DFT results

## Dy2Al3Si2 in C2/m
r²SCAN with the coupling to phonons results
Sommerfeld coefficient γ in r2SCAN: 5.61 mJ/(mol K²)